Calculated properties

Mn3Co4Al in I4/mmm by DFT-r2SCAN → resistivity–mean free path product along the worst axis 30.7 ×10⁻¹⁶ Ω m², transport spin polarisation 98 %
CuAu-I ordered InGaAs2 in P-4m2, Sn on In's site next to Zn on Ga's site, an ordered alloy by DFT-r2SCAN → binding energy for Sn(In)^{•} + Zn(Ga)′ → (Sn(In)–Zn(Ga))^{×} (positive = bound) 0.27 eV
AlTl4F7 in C2/m by r2SCAN+rVV10 → electric field gradient V_zz at Al 2.51 ×10²¹ V/m², (V_xx − V_yy)/V_zz at the Al site 0.18, absolute value of eQV_zz/h at the aluminum nucleus 8.91 MHz, position of the highest-frequency peak in the aluminum NQR spectrum 2.66 MHz
AgMg3Sc4 in P4/mmm by DFT-r2SCAN → 400–700 nm absorption cross section per volume of a sphere in water in the small-particle limit 25 μm²/μm³, 700–1350 nm absorption cross section per volume of a sphere in water in the small-particle limit 7.6 μm²/μm³
Sr3Pd4Sn4 in Immm by DFT-r2SCAN → real part of the dielectric function at 633 nm -6.2, Im(ε) at 633 nm 8.7
ZnSO4 in I-4 by DFT-r2SCAN → absolute value of eQV_zz/h at the sulfur nucleus 0.740 MHz, position of the highest-frequency peak in the sulfur NQR spectrum 0.370 MHz, electric field gradient V_zz at O 14.3 ×10²¹ V/m², (V_xx − V_yy)/V_zz at the O site 0.25, absolute value of eQV_zz/h at the oxygen nucleus 8.83 MHz, position of the highest-frequency peak in the oxygen NQR spectrum 2.62 MHz
HfVCo in Imma by DFT-r2SCAN → Hf 5d partial density of states at the Fermi level per eV per Hf atom 0.49, V 3d partial density of states at the Fermi level per eV per V atom 0.88, Co 3d partial density of states at the Fermi level per eV per Co atom 0.58
C8HKN4O2 in P2_1/c by r2SCAN+rVV10 shifted to the HSE06 gap → computed absorption threshold measured from the band-gap energy 0.17 eV, direct-transition absorption onset at α = 10 × 10⁴ cm⁻¹ 2.38 eV, direct absorption coefficient at 589 nm 0.00 per μm, ideal PCE at 0.5 μm absorber thickness (direct transitions only) 12.4 %
ZnZr2N in Cmcm by DFT-r2SCAN → formation energy from the elements -1.15 eV per atom
C12H19N3O2 in P-1 by DFT-HSE06 → computed energy gap 5.29 eV
GaZnCu in P-62m, lattice fixed to that of IrZnGa by DFT-PBEsol (remark: doubtful) → D(E) averaged from about 0.2 eV below to about 0.2 eV above E_F 0.252 states/eV per atom
VMn5O8 in C2/m by r2SCAN+U and HSE06 (remark: has imaginary modes) → optical permittivity ε_opt 4.65, refraction index 2.16, birefringence Δn 0.033, electronic zero-frequency reflectivity R(0) 0.134, electronic part of the polarisability (α_el) 21.2 Å³ per formula unit, frequency of the highest polar LO mode 867 cm⁻¹